[DFT (PBEsol)] MoWRu2Co4 (space group Amm2, #38): density = 12.30 g/cm³, mean distance to the nearest neighbour = 2.526 Å, lattice constant a = 4.124 Å, lattice constant b = 5.224 Å, lattice constant c = 8.994 Å, mean distance from the Ru site to its 12 nearest neighbours = 2.582 Å
[r2SCAN+rVV10] CaSn2N2 (space group R-3m, #166): bulk over shear modulus = 1.80, longitudinal sound speed = 3.81 km/s, transverse sound speed = 2.15 km/s, mean sound speed = 2.40 km/s, Debye temperature = 271 K, minimum lattice thermal conductivity = 0.65 W/(m K)
[DFT (r2SCAN)] Mg6MnS8 (space group Fm-3m): field gradient Vzz (Mg) = 0.24 ×10²¹ V/m², field gradient's asymmetry (Mg) = 0.42, quadrupole coupling size (Mg) = 1.18 MHz, highest NQR line (Mg) = 0.342 MHz, field gradient Vzz (Mn) = 0.00 ×10²¹ V/m²
[r2SCAN+SOC] Cs2PdI2Cl4 (space group I4/mmm), holes (remark: The undoped crystal's own electrons and holes change the coefficient by 10 μV/K or more up to 10¹⁸ per cm³ at 600 K and up to 10¹⁹ at 900 K, and the second set's often at heavier doping and lower temperature too. Those values, of which some even have their sign reversed, hang on the gap, and on giving electrons and holes the same relaxation time. r2SCAN usually makes a gap too narrow. HSE06 gives these bands a gap of 1.30 eV): Seebeck coefficient at 300 K (doping 1e+18 per cm³) = 546 μV/K, Seebeck coefficient at 300 K (doping 1e+19 per cm³) = 351 μV/K, Seebeck coefficient at 300 K (doping 1e+20 per cm³) = 178 μV/K, Seebeck coefficient at 300 K (doping 1e+21 per cm³) = 68 μV/K
[r2SCAN+rVV10] Ba2GeAs2 (space group P21/c, #14), evaluated at temperature T = 300 K: median free path (heat carriers) = 30 nm, median speed (heat carriers) = 2.0 km/s, median lifetime (heat carriers) = 13 ps
[DFT (r2SCAN)] LaAu(CO3)2 (space group C2/c, #15): electron Frohlich coupling = 4.61, electron polaron binding = 209 meV, hole Frohlich coupling = 12.0, mean longitudinal polar phonon = 43 meV
[hybrid DFT (HSE06)] Y2SnMoO8 (space group I-4, #82) (remark: without LO-TO splitting): highest zone-center phonon = 899 cm⁻¹
[DFT (r2SCAN)] LaYMgAl (space group P4mm, #99): density = 4.218 g/cm³, mean distance to the nearest neighbour = 3.210 Å, lattice constant a = 3.761 Å, lattice constant c = 7.769 Å, mean distance from the Mg site to its 13 nearest neighbours = 3.503 Å
[r2SCAN+SOC] Ag2BeSnSe4 (space group I-42m, #121), positive charge carriers (holes) (remark: The undoped crystal's own electrons and holes change the coefficient by 10 μV/K or more up to 10¹⁸ per cm³ at 300 K, up to 10¹⁹ at 600 K and up to 10²⁰ at 900 K, and the second set's often at heavier doping and lower temperature too. Those values, of which some even have their sign reversed, hang on the gap, and on giving electrons and holes the same relaxation time. r2SCAN usually makes a gap too narrow. HSE06 gives these bands a gap of 0.64 eV): Seebeck coefficient at 600 K (doping 1e+18 per cm³) = -88 μV/K, Seebeck coefficient at 600 K (doping 1e+19 per cm³) = 144 μV/K, Seebeck coefficient at 600 K (doping 1e+20 per cm³) = 273 μV/K, Seebeck coefficient at 600 K (doping 1e+21 per cm³) = 122 μV/K
[DFT (r2SCAN)] zircon-type hafnium orthosilicate, La–P complex (La_Hf–P_Si): binding energy (positive if they attract) (La_Hf(0) + P_Si(+1) → La_Hf–P_Si(+1)) = 0.26 eV, binding energy (positive if they attract) (La_Hf(-1) + P_Si(+1) → La_Hf–P_Si(0)) = 0.50 eV, binding energy (positive if they attract) (La_Hf(-1) + P_Si(-1) → La_Hf–P_Si(-2)) = 0.12 eV
[DFT (r2SCAN)] TiNb2Bi (space group Cmcm): states at Fermi level with spin-orbit coupling = 0.76 per eV per atom
[PBEsol+DMFT] PtPd2Al (space group P4/mmm, #123): largest lasting moment of a d shell in the paramagnet = 0.041 μB, largest instantaneous moment of a d shell = 0.735 μB, mass enhancement of the quasiparticles = 1.044
[r2SCAN with HSE06 band edges] SrZnPF (space group P4/nmm), Zn vacancy, in the growth that favours it most (remark: further charges may be stable): formation energy with Fermi level in mid gap = 0.66 eV
[r2SCAN with HSE06 band edges] Al2O3–largely disordered Zr3Ni interface, with 2 O/nm² at the interface (remark: a learned potential made the glass; doubtful): hole barrier = 4.929 eV
[optB88-vdW+U] Co2P2O7 (space group C2/m): calculated band gap = 3.0 eV
[PET-OMAD-S (machine-learned potential)] Pb4Sn2S3Te3 (space group P3m1, #156): shear modulus (Hill average) = 22.49 GPa, Young's modulus (Hill average) = 58.24 GPa, elastic constant C11 = 76.12 GPa, elastic constant C12 = 24.80 GPa, elastic constant C13 = 40.68 GPa, elastic constant C33 = 61.45 GPa
[DFT (r2SCAN)] Co3Pt5 (space group P4/mmm, #123): magnetisation = 0.84 T, spin polarisation at Fermi level = -51 %
[r2SCAN with HSE06 band edges] CsRb2CdH5 (space group I4/mcm, #140), Rb on the Cs site, chemical potentials set by the host's decomposition products: formation energy with Fermi level in mid gap = 0.05 eV
[r2SCAN+U shifted to the HSE06 gap] Na2VF5 (space group C2/c, #15): onset of direct absorption at 1 per μm = 6.30 eV, calculated onset above band gap = 2.52 eV, onset of direct absorption at 10 per μm = 7.51 eV, direct absorption at 589 nm = 0.00 per μm, efficiency of an ideal solar cell 0.5 μm thick by direct absorption = 0.1 %
[r2SCAN+rVV10] Fm-3m Cu(110)/P4/mmm MnIr(110) interface: work of separation = 3.60 J/m², shortest distance across = 2.38 Å, contact potential = -0.381 eV
[DFT (r2SCAN)] SrN (space group C2/m), neutral N vacancy, site 4i at 0.25 0 0.75, N-rich: unrelaxed formation energy = 2.22 eV, change of net moment = 1 μB
[r2SCAN+rVV10] FeVSe4 (space group Cm): mean Bader basin volume (Fe) = 10.2 Å³, mean Bader basin volume (V) = 9.3 Å³, mean Bader basin volume (Se) = 24.5 Å³
[DFT (r2SCAN)] Y2Cr3Si4 (space group P21/c, #14): volume = 17 Å³ per atom
[DFT (r2SCAN)] CuMn5S8 (space group F-43m, #216): field gradient Vzz (Cu) = 0.00 ×10²¹ V/m²
[DFT (r2SCAN)] lithium iron arsenide (space group P4/nmm, #129): elastic constant (C11) = 108 GPa, elastic constant (C12) = 19.3 GPa, elastic constant (C13) = 27.3 GPa, elastic constant (C33) = 95.2 GPa, elastic constant (C44) = 28.1 GPa, elastic constant (C66) = 49.3 GPa
[DFT (r2SCAN)] SrAg2SeTe (space group P3m1, #156): formation energy = -0.9 eV per atom
[DFT (r2SCAN)] Y5Co2In2 (space group P-1, #2): electrons per atom (filled shells, Y 4d) = 2.1, band centre from the Fermi level (filled shells, Y 4d) = -1.64 eV, electrons per atom (filled shells, Co 3d) = 7.9, band centre from the Fermi level (filled shells, Co 3d) = -1.94 eV, electrons per atom (filled shells, In 5s) = 1.2, band centre from the Fermi level (filled shells, In 5s) = -5.58 eV
[r2SCAN+rVV10 with HSE06 band edges] HgCd2S3 (space group Cc, #9), S on the Hg site, under the most favorable growth conditions for the defect (remark: further charges may be stable): formation energy with Fermi level in mid gap = 2.02 eV
[DFT (PBEsol)] LuCoSi (space group P4/nmm, #129): lowest optical phonon at the zone centre (negative if imaginary) = 100.5 cm⁻¹
[DFT (PBEsol)] ErMn2Si2 (space group I4/mmm, #139): formation energy = -0.6 eV per atom
[r2SCAN+SOC] Ni2MnGa (space group I4/mmm): spin magnetisation = 1.15 T; vs measured: Ni2MnGa (14M martensite): saturation magnetisation 0.603 T (nominal composition)
[DFT (r2SCAN)] La5Al2Sn (space group I4/mcm, #140): resistivity times mean free path along worst axis = 41.2 ×10⁻¹⁶ Ω m², spin polarisation of current = -4 %